Computed values

Formula	Space group	Functional	Result
La2ZrTiGe2	P-4m2	DFT (PBEsol)	density of states within about 0.4 eV of the Fermi level 1.241 states/eV per atom
Tl2Cu2MnTe4	C2/m	r2SCAN+rVV10	band centre from the Fermi level (filled shells, Mn 3d) -3.38 eV; electrons per atom (filled shells, Te 5s) 1.8; band centre from the Fermi level (filled shells, Te 5s) -11.28 eV; electrons per atom (filled shells, Te 5p) 4.5; band centre from the Fermi level (filled shells, Te 5p) -2.74 eV
Sr2GaPbN	P21/m	r2SCAN+rVV10	magnetic moment 0.00 μB/atom
Ca₃Au₂In	#123	r2SCAN meta-GGA	shear modulus 25.2 GPa; Young's modulus 64.6 GPa; Poisson ratio 0.28; density 6.95 g/cm³; hydrostatic bulk modulus 48.6 GPa; universal anisotropy index 0.34